First-principles data

- NbMoGa6 in P4/mmm: LDA net moment 0.23 μB per formula unit
- Pa2ReC2 in I4/mmm: r2SCAN net moment 0.66 μB per formula unit
- CsRb2PuBr5 in Immm: r2SCAN+rVV10 net moment 5.99 μB per formula unit
- EuGa2Se4 in Fddd: HSEsol net moment 0.00 μB per formula unit
- NaLi2MoO4 in I-42m: LAK (remark: another spin order may be lower) net moment 1.00 μB per formula unit
- Zr3MoSe6 in R-3: PBEsol (remark: another spin order may be lower) net moment 0.99 μB per formula unit
- GaSiO3 in I4_1/a: r2SCANh net moment 0.00 μB per formula unit
- Pt3P2 in R-3m: r2SCAN net moment 0.00 μB per formula unit
- Er6MgPb in Fm-3m: r2SCAN (remark: 4f moments left out) net moment 2.14 μB per formula unit
- FePd2Al3 in P4/mmm: r2SCAN net moment 0.00 μB per formula unit
- Sr4O3 in R-3m: r2SCAN+rVV10 net moment 0.00 μB per formula unit
- FeSO4F in C2/c: PBE+U net moment 0.00 μB per formula unit